Calculated properties

At the r²SCAN level, PPdSm in P63/mmc shows an E_hull of 0.0 meV atom⁻¹, a DOS at E_F of 0.31 per eV per atom, a bare electronic specific heat coefficient γ of 2.16 mJ/(mol K²) and a volumetric mass density of 8.14 g/cm^3.

According to PBEsol+DMFT, the (100) surface of Hf2Ni2Zn3 in C2/m (4.1 Å film) has an electronic specific heat coefficient of 16.226 mJ/(mol K²).

According to r²SCAN+U, LaMnF5 in C2/c has a phonon contribution to the entropy (T = 50 K) of 25.2 J/(mol K), a phonon contribution to the entropy (T = 100 K) of 72.1 J/(mol K), a phonon contribution to the entropy (T = 200 K) of 153.3 J/(mol K), a phonon contribution to the entropy (T = 298 K) of 212.8 J/(mol K), a phonon contribution to the entropy (T = 600 K) of 327.6 J/(mol K) and a phonon contribution to the entropy (T = 1000 K) of 415.1 J/(mol K).

According to r²SCAN, Hf3Rh4Si4 in Immm has an E_hull of 26 meV atom⁻¹, a cohesive energy of 6.46 eV atom⁻¹, a DOS at E_F of 0.45 per eV per atom, a bare electronic specific heat coefficient γ of 11.8 mJ/(mol K²), a volumetric mass density of 10.41 g/cm^3 and a formation energy E_f calculated with spin–orbit coupling (SOC) of -1.043 eV atom⁻¹.

At the r²SCAN level, NbPd2Zr3 in P4/mmm shows an E_hull of 83 meV atom⁻¹, a cohesive energy of 5.68 eV atom⁻¹, a DOS at E_F of 0.90 per eV per atom, a bare electronic specific heat coefficient γ of 12.78 mJ/(mol K²) and a volumetric mass density of 8.36 g/cm^3.

According to r²SCAN, harmonic, As3Sc4 in I-43d has an upper bound over lower bound of the lowest forbidden phonon frequency range (DFT-r2SCAN, 1 if there is none) of 1.11, a r2SCAN ZPE of 32.5 meV atom⁻¹ and a vibrational entropy S_vib at 298 K (r2SCAN) of 220.5 J/(mol K).

At the r²SCAN level, Cu4MnPd3 in Immm shows an E_hull of 16 meV atom⁻¹, a cohesive energy of 4.11 eV atom⁻¹, a DOS at E_F of 0.27 per eV per atom, a bare electronic specific heat coefficient γ of 5.20 mJ/(mol K²) and a volumetric mass density of 9.87 g/cm^3.

According to PBEsol+DMFT, GaMoO4 in Cmmm has an electronic specific heat coefficient of 6.936 mJ/(mol K²).

At the r²SCAN, harmonic level, Ba4Cs2CuGe4Si25Zn4 in I-4 shows an upper bound over lower bound of the lowest forbidden phonon frequency range (DFT-r2SCAN, 1 if there is none) of 1.04, a r2SCAN ZPE of 42.5 meV atom⁻¹ and a vibrational entropy S_vib at 298 K (r2SCAN) of 1132 J/(mol K).

At the a learned potential, harmonic, on a structure that the potential relaxed and DFT didn't level, MoTe2 in P63/mmc (at: M) shows an upper-to-lower edge frequency ratio of the lowest phonon band gap (machine-learning potential, 1 if no gap) of 1.28, a zero-point energy from a machine-learned potential of 29.9 meV atom⁻¹, a vibrational entropy at 298 K from a machine-learning potential of 105.0 J/(mol K) and a frequency of the lowest phonon branch at M with a machine-learned interatomic potential (negative values denote imaginary frequencies) of 78 cm^-1. Experiment gives MoTe2 (P63/mmc) a standard entropy of 115.27 J/(mol K).

According to r²SCAN, Tl2B12H12 in Fm-3 has a phonon contribution to the entropy (T = 50 K) of 70 J/(mol K), a phonon contribution to the entropy (T = 100 K) of 130 J/(mol K), a phonon contribution to the entropy (T = 200 K) of 211 J/(mol K), a phonon contribution to the entropy (T = 298 K) of 289 J/(mol K), a phonon contribution to the entropy (T = 600 K) of 533 J/(mol K) and a phonon contribution to the entropy (T = 1000 K) of 783 J/(mol K).

According to r²SCAN, GeSr2 in Fm-3m has a frequency of the lowest Γ-point optical mode (negative values denote imaginary frequencies) of 120.5 cm^-1, an orientation-averaged linear thermal expansion coefficient α_L(300 K) of 15.03 ppm/°C, a Grüneisen parameter at room temperature of 1.250, a constant-pressure heat capacity (Cp) at room temperature of 74.43 J/(mol K) and an entropy at 298.15 K of 132.36 J/(mol K).

At the r²SCAN level, MoTaTiW in F-43m shows a frequency of the lowest Γ-point optical mode (negative values denote imaginary frequencies) of 157.0 cm^-1, an orientation-averaged linear thermal expansion coefficient α_L(300 K) of 6.605 ppm/°C, a Grüneisen parameter at room temperature of 1.743, a constant-pressure heat capacity (Cp) at room temperature of 98.56 J/(mol K) and an entropy at 298.15 K of 136.28 J/(mol K).

According to r²SCAN, CaNiSi in C2/m has an E_hull of 56 meV atom⁻¹, a cohesive energy of 4.34 eV atom⁻¹, a DOS at E_F of 0.51 per eV per atom, a bare electronic specific heat coefficient γ of 3.63 mJ/(mol K²) and a volumetric mass density of 3.73 g/cm^3.

At the PBEsol+DMFT level, CoIr2Pd2 in I4/mmm shows an electronic specific heat coefficient of 30.185 mJ/(mol K²).

At the r²SCAN level, FeP6Rh in C2/m shows an E_hull of 44 meV atom⁻¹, a cohesive energy of 4.28 eV atom⁻¹, a DOS at E_F of 0.08 per eV per atom, a bare electronic specific heat coefficient γ of 1.52 mJ/(mol K²) and a volumetric mass density of 4.65 g/cm^3.

At the r²SCAN level, Fe2P3S in Pm shows an E_hull of 44 meV atom⁻¹, a cohesive energy of 4.16 eV atom⁻¹, a DOS at E_F of 0.18 per eV per atom, a bare electronic specific heat coefficient γ of 2.58 mJ/(mol K²) and a volumetric mass density of 5.03 g/cm^3.

At the r²SCAN level, CuPd2Pt8 in C2/m shows an E_hull of 83 meV atom⁻¹, a cohesive energy of 5.22 eV atom⁻¹, a DOS at E_F of 1.23 per eV per atom, a bare electronic specific heat coefficient γ of 32.0 mJ/(mol K²), a volumetric mass density of 17.68 g/cm^3 and a formation energy E_f calculated with spin–orbit coupling (SOC) of 0.015 eV atom⁻¹.

According to a learned potential, harmonic, at constant volume, on a structure that the potential relaxed and DFT didn't, Sc2W3GeSi3 in Pnma (element: Ge) has a harmonic heat capacity at 298 K by a learned potential of 198.0 J/(mol K).

According to r²SCAN+U, BaO6W2 in C2/m has a phonon contribution to the entropy (T = 50 K) of 27.0 J/(mol K), a phonon contribution to the entropy (T = 100 K) of 70.2 J/(mol K), a phonon contribution to the entropy (T = 200 K) of 145.8 J/(mol K), a phonon contribution to the entropy (T = 298 K) of 207.9 J/(mol K), a phonon contribution to the entropy (T = 600 K) of 342.0 J/(mol K) and a phonon contribution to the entropy (T = 1000 K) of 451.8 J/(mol K).

At the r²SCAN level, Mg2Ag2Al in Immm shows an E_hull of 64 meV atom⁻¹, a cohesive energy of 2.66 eV atom⁻¹, a DOS at E_F of 0.28 per eV per atom, a bare electronic specific heat coefficient γ of 3.25 mJ/(mol K²) and a volumetric mass density of 5.06 g/cm^3.

At the r²SCAN level, Cr3MoV6 in P21/m shows an E_hull of 41 meV atom⁻¹, a cohesive energy of 4.41 eV atom⁻¹, a DOS at E_F of 0.96 per eV per atom, a bare electronic specific heat coefficient γ of 22.7 mJ/(mol K²) and a volumetric mass density of 7.06 g/cm^3.

According to PBEsol+DMFT, BCo3Sn in Pm-3m (+1.5% [001]/[110] shear strain) has an electronic specific heat coefficient of 8.775 mJ/(mol K²).

At the r²SCAN level, Sc3MgAl12 in P4/mmm shows an E_hull of 17 meV atom⁻¹, a cohesive energy of 3.90 eV atom⁻¹, a DOS at E_F of 0.33 per eV per atom, a bare electronic specific heat coefficient γ of 12.5 mJ/(mol K²) and a volumetric mass density of 2.93 g/cm^3.